Calculated properties

With r²SCAN, we obtain for hexagonal ScTe (scandium monotelluride) (P6₃/mmc) a volume of the unit cell (Z = 4) of 203.2 Å³ and a volume per atom of 25.40 Å³.
Calculations on orthorhombic Ni₅InSn₂ intermetallic (Cmmm) with PET-OMat-S (machine-learned potential) yield a volume of the unit cell (16 atoms) of 230.2 Å³.
With r²SCAN, we obtain for Ta3Mo2CN4 (P3m1) a volume of the unit cell (Z = 1) of 105.9 Å³.
With r²SCAN, we obtain for spinel zirconium(IV) nitride a volume of the unit cell (Z = 8) of 763.8 Å³ and a volume per atom of 13.64 Å³.
Calculations on rhombohedral zinc indium telluride (Zn₅InTe₆) (R3m) with r²SCAN yield a volume of the unit cell (hexagonal axes, Z = 6) of 2110 Å³.
With PBEsol, we obtain for orthorhombic ZrO₂ (zirconia) (Pnma) a volume of the unit cell (Z = 4) of 252.3 Å³.
Calculations on cubic Cl₆Kr₂NaPa (Fm3̄m) with r²SCAN yield a volume of the unit cell of 1288 Å³, a number of formula units Z of 4 and a volume per atom of 32.21 Å³.
With r²SCAN, we obtain for CaCu2V2O8 (P21/c) a volume of the unit cell of 674.4 Å³, a number of formula units Z of 4 and a volume per atom of 12.97 Å³.
With r2SCAN+D3(BJ), we obtain for trigonal aluminum bismuth chloride (AlBiCl₆) (P312) a volume of the unit cell of 219.5 Å³, a number of atoms in the cell of 8 and a volume per atom of 27.44 Å³.
Calculations on trigonal Ba₂ClH₃ (P3̄m1) with r²SCAN yield a volume of the unit cell (6 atoms) of 123.7 Å³.
With r²SCAN, we obtain for tetragonal C₃GeSi₄ (I4̄2m) a volume of the unit cell (16 atoms) of 200.7 Å³.
Calculations on monoclinic zirconium niobium iron phosphide (Zr₃NbFe₄P₄) (Pm) with r²SCAN yield a volume of the unit cell of 161.9 Å³, a number of formula units Z of 1 and a volume per atom of 13.49 Å³.